Calculated properties

We ran DFT (r2SCAN) on cubic MgIrCuAl intermetallic (No. 216) and found that its density of states at the Fermi level is 0.33 per eV per atom.
When monoclinic Na3YbTa4O12 (sodium ytterbium tantalum oxide) (No. 6) is calculated with DFT (r2SCAN), the density of states at the Fermi level is 0.20 per eV per atom.